{"formula": "ZrPt9Ga2", "sg": "P4/mmm", "xc": "r2SCAN", "colour CIELAB (L*)": 82, "colour CIELAB (a*)": -1, "colour CIELAB (b*)": -4, "colour CIELAB (C*)": 4}
{"formula": "Ir2Mg6Pt", "sg": "P-3m1, trigonal", "xc": "r2SCAN", "colour CIELAB (L*)": 78, "colour CIELAB (a*)": 4, "colour CIELAB (b*)": 5, "colour CIELAB (C*)": 6}
{"formula": "HfTa4Nb2", "sg": "Ama2", "xc": "r2SCAN", "colour CIELAB (L*)": 83, "colour CIELAB (a*)": 1, "colour CIELAB (b*)": 4, "colour CIELAB (C*)": 4}
{"formula": "Sr2Ga2Al3", "sg": "C2/m", "xc": "r2SCAN", "colour CIELAB (L*)": 78, "colour CIELAB (a*)": 0.00, "colour CIELAB (b*)": -2, "colour CIELAB (C*)": 2}
{"formula": "AgBaIn2Pb", "sg": "I4mm, tetragonal", "xc": "r2SCAN", "colour CIELAB (L*)": 81, "colour CIELAB (a*)": 1, "colour CIELAB (b*)": -3, "colour CIELAB (C*)": 4}
{"formula": "GaMoNi", "sg": "Imma, orthorhombic", "xc": "r2SCAN", "colour CIELAB (L*)": 81, "colour CIELAB (a*)": 1, "colour CIELAB (b*)": 2, "colour CIELAB (C*)": 2}
{"formula": "SbSc2Si", "sg": "Cmcm, orthorhombic", "xc": "r2SCAN", "colour CIELAB (L*)": 74, "colour CIELAB (a*)": -3, "colour CIELAB (b*)": 3, "colour CIELAB (C*)": 4}
{"formula": "PdAuZn4", "sg": "C2/m", "xc": "r2SCAN", "colour CIELAB (L*)": 89, "colour CIELAB (a*)": -1, "colour CIELAB (b*)": 10, "colour CIELAB (C*)": 10}
{"formula": "AgGaSc2", "sg": "Fm-3m, cubic", "xc": "r2SCAN", "colour CIELAB (L*)": 74, "colour CIELAB (a*)": 0.00, "colour CIELAB (b*)": 5, "colour CIELAB (C*)": 5}
{"formula": "Cu3LaPt2", "sg": "Cmmm, orthorhombic", "xc": "r2SCAN", "colour CIELAB (L*)": 82, "colour CIELAB (a*)": -1, "colour CIELAB (b*)": 5, "colour CIELAB (C*)": 5}
{"formula": "MgCu3Zn9", "sg": "C2/m", "xc": "r2SCAN", "colour CIELAB (L*)": 90, "colour CIELAB (a*)": 1, "colour CIELAB (b*)": 3, "colour CIELAB (C*)": 3}
{"formula": "AlLa2Mg3", "sg": "R-3m, rhombohedral", "xc": "r2SCAN", "colour CIELAB (L*)": 85, "colour CIELAB (a*)": -2, "colour CIELAB (b*)": 3, "colour CIELAB (C*)": 4}